Calculated properties

Within the study of a defect in DD-RSH-CAM (with r2SCAN's lattice and size correction), germanium at the vanadium position in magnesium orthovanadate (No. 64) is found to have a donor ionisation energy EC − ED calculated with DD-RSH-CAM of 5.14 eV, an EA − E_VBM of the defect (DD-RSH-CAM) of 2.91 eV and a depth of the deepest CTL from the closest band edge (DD-RSH-CAM functional) of 2.91 eV.
Within r2SCAN, nitrogen at the oxygen position in α-aluminum(III) oxide (No. 167) (remark: N_O(+4) may not be converged) is found to have a (+4/+3) level relative to the valence band maximum of -0.63 eV.
Within r2SCAN+rVV10, Cd2AuGaTe4 (No. 121) (temperature: 300) is found to have a lattice contribution to the thermal conductivity at 300 K, maximized over direction (Boltzmann equation, r2SCAN functional) of 0.59 W/(m·K), an average LTC at 300 K excluding isotope scattering, from r2SCAN Boltzmann transport calculations of 0.59 W/(m·K), a four-phonon (4ph) share of scattering among the phonons responsible for heat transport at 300 K from the Peierls–Boltzmann equation in r2SCAN of 38.2 %, a r2SCAN BTE mean free path Λ50 at 50% thermal conductivity accumulation at 300 K of 8.5 nm, a r2SCAN phonon thermal conductivity in the a direction at 300 K from Boltzmann transport theory of 0.59 W/(m·K) and a lattice thermal conductivity along the b axis at 300 K (BTE, r2SCAN) of 0.59 W/(m·K).
Ni3GaAl2 (P4/mmm) was studied in r2SCAN, where its shortest Ni–Al bond length equals 2.48 Å and its shortest Ni–Ga bond length equals 2.49 Å.
Within r2SCAN+rVV10, AcHIBr (R3m) is found to have an EFG tensor eigenvalue Vzz for Ac of 18.0 ×10²¹ V/m², a (Vxx − Vyy)/Vzz at the Ac site of 0.00, an EFG tensor eigenvalue Vzz for H of -0.33 ×10²¹ V/m², a (Vxx − Vyy)/Vzz at the H site of 0.00, a magnitude of the H quadrupole coupling constant of 0.023 MHz and a maximum hydrogen nuclear quadrupole resonance (NQR) frequency of 0.017 MHz.
Hf6Zn5In (No. 71) was studied in r2SCAN, where its average volume per atom equals 18.3 Å^3/atom.
Within r2SCAN+rVV10, AuGeSe3 (C2/m) is found to have an occupation n_5d per Au atom of 9.5, a gold 5d band centre (filled states only, Fermi level at zero) of -4.58 eV, an occupation n_4s per Ge atom of 1.4, a germanium 4s band centre (filled states only, Fermi level at zero) of -10.26 eV, an occupation n_4p per Ge atom of 2.3 and an occupation n_4p per Se atom of 4.4.
Tantalum at the hafnium position complexed with strontium at the hafnium position in ordered Hf0.5Zr0.5O2 (No. 7) (chemically ordered alloy) was studied in PBE0 (remark: some electrons of Sr_Hf–Ta_Hf(-5) may be the host's own; Sr_Hf–Ta_Hf(-5) may not be converged), where its (-3/-5) level relative to the valence band maximum equals 5.79 eV.
SrTiO2 (No. 51) was studied in r2SCAN+U, where its theoretical density equals 4.57 g/cm^3, its ΔE vs. competing phases equals 192 meV per atom and its density of states at the Fermi energy equals 0.04 per eV per atom.
V4Mo (R-3m) was studied in GW (G0W0@PBEsol), where its DOS within ~0.2 eV of EF equals 1.385 states/eV per atom.
Cu3PSe3S (No. 8) was studied in r2SCAN, where its occupation n_3d per Cu atom equals 9.8, its occupied Cu 3d band centre relative to the VBM equals -2.29 eV, its occupation n_3p per P atom equals 2.9, its occupation n_4p per Se atom equals 4.6, its occupied Se 4p band centre relative to the VBM equals -4.06 eV and its occupation n_3p per S atom equals 4.7.
1L MoSe2 contacted by Pd (100) was studied in r2SCAN+rVV10, where its energy per unit area to separate the interface into unrelaxed slabs equals 1.408 J m-2, its equilibrium interlayer distance deq equals 2.309 Å, its WF of the contact equals 5.169 eV and its vacuum level shift on adding the 2D layer equals -0.404 eV.
YCu2InO4 (No. 164) was studied in r2SCAN, where its dE_g/dP equals 35.4 meV/GPa, its calculated dE_g/d ln V equals -4.48 eV, its calculated direct band gap deformation potential ∂Eg,dir/∂ln V equals -5.40 eV and its bulk modulus −V(∂P/∂V) equals 127 GPa.
Within r2SCAN, RbK2PdF6 (P21/c) is found to have a calculated Eg^dir of 1.08 eV.
Pt2TiO6 (No. 58) was studied in r2SCAN, where its theoretical density equals 9.25 g/cm^3, its ΔE vs. competing phases equals 12 meV per atom and its atomisation energy per atom equals 5.19 eV atom⁻¹.
KCaBe2(BO3)2F (No. 163) was studied in r2SCAN, where its dE_g/dP equals 39.9 meV/GPa, its calculated dE_g/d ln V equals -4.16 eV, its calculated direct band gap deformation potential ∂Eg,dir/∂ln V equals -3.47 eV and its bulk modulus −V(∂P/∂V) equals 104 GPa.